First-principles data

Crystal  Space group  Method  Remark  Result
monoclinic B₃Ca₅FO₉  Cm  B3LYP  -  cell volume V 464.8 Å³; number of formula units Z 2
trigonal Cd₂MgS₂Se  P3m1  PBEsol  -  cell volume V 151.0 Å³; number of formula units Z 1
Sr4SnTe5  I4/mmm  WC  -  cell volume V 707.1 Å³; number of atoms in the cell 20
In7AlN4P4  P3m1  r2SCAN  -  cell volume V 314.0 Å³; number of formula units Z 1
Sc2Te3  Fddd  PBEsol  -  cell volume V 2277 Å³; number of atoms in the cell 80
rhombohedral CaCdLi₄Sn₂  R-3m  MACE-MPA-0 (machine-learned potential)  -  cell volume V (hexagonal axes, Z = 3) 495.1 Å³
2H-cadmium iodide  -  LDA  -  cell volume V 100.9 Å³; number of formula units Z 1
monoclinic Au₂Ca₂Sn  C2/c  r2SCAN  -  cell volume V 484.6 Å³; number of formula units Z 4; volume per atom 24.23 Å³
monoclinic Co₄Fe₄Ge₃Si  Cm  r2SCAN  doubtful: this method may have relaxed the cell to another structure than the given one  cell volume V (48 atoms) 570.0 Å³
orthorhombic Al₃Mn₂Zn₃  Pmmm  PET-OMat-S (machine-learned potential)  -  cell volume V 111.2 Å³; number of formula units Z 1
monoclinic MnS₇Y₄  Cm  r2SCAN  -  cell volume V 529.0 Å³; number of formula units Z 2
rhombohedral Ba₂BiHfO₆  R-3  SevenNet-l3i5 (machine-learned potential)  -  cell volume V (hexagonal axes) 480.8 Å³; number of atoms in the cell 30; volume per atom 16.03 Å³
cubic AgF₆PdRb₂  Fm-3m  PBEsol  -  cell volume V (40 atoms) 645.1 Å³; volume per atom 16.13 Å³
PbSnTeO6  P-31c  r2SCAN  -  cell volume V 266.0 Å³; number of atoms in the cell 18; volume per atom 14.78 Å³
tetragonal BaCdFSb  P4/nmm  SevenNet-0 (machine-learned potential)  -  cell volume V 213.0 Å³; number of atoms in the cell 8
hexagonal PtSn₂Ti₆  P-62m  optB86b-vdW  -  cell volume V (9 atoms) 161.5 Å³
cubic Co₂MgSn  Fm-3m  r2SCAN  -  cell volume V 229.8 Å³; number of formula units Z 4; volume per atom 14.36 Å³
cubic CdHg₃S₄  P-43m  MACE-MPA-0 (machine-learned potential)  -  cell volume V (8 atoms) 215.4 Å³
tetragonal AgMgNaS₄Sn  I-4  PBEsol  -  cell volume V 390.9 Å³; number of formula units Z 2
trigonal Cd₆SSeTe₄  P3m1  r²SCAN+rVV10  -  cell volume V (Z = 1) 305.1 Å³; volume per atom 25.43 Å³
MgPt6Ga  P4/mmm  HSE06  -  cell volume V (8 atoms) 119.3 Å³; volume per atom 14.92 Å³
hexagonal MoSe₂Te₂W  P-6m2  rev-vdW-DF2  -  cell volume V 137.3 Å³; number of formula units Z 1; volume per atom 22.89 Å³
monoclinic Bi₄Ni₃  C2/m  SevenNet-l3i5 (machine-learned potential)  -  cell volume V (14 atoms) 296.2 Å³
cubic titanium hydride  -  PBEsol  -  cell volume V 83.79 Å³; number of formula units Z 4; volume per atom 6.983 Å³
orthorhombic Ge₃Si₅  Amm2  PET-OMAD-S (machine-learned potential)  -  cell volume V 334.5 Å³; number of formula units Z 2
monoclinic CCs₄I₃N  Cm  r2SCAN  -  cell volume V (18 atoms) 744.7 Å³
trigonal TiO₂ (titanium dioxide)  P3₁21  Buckingham (force field)  -  cell volume V (Z = 3) 192.7 Å³
Sc3Al2N5  I4/mmm  PBE  -  cell volume V (20 atoms) 209.0 Å³
BiGaTeO6  P-31c  r2SCAN  -  cell volume V 231.3 Å³; number of formula units Z 2
orthorhombic Al₂B₇C₈N₃  Amm2  r2SCAN  -  cell volume V 430.8 Å³; number of formula units Z 2; volume per atom 10.77 Å³
tetragonal B₄BeMn₄O₁₂PoSi  I-4  r²SCAN+U  -  cell volume V 536.4 Å³; number of formula units Z 2
CdI2-type titanium ditelluride  -  LDA  -  cell volume V (Z = 1) 73.74 Å³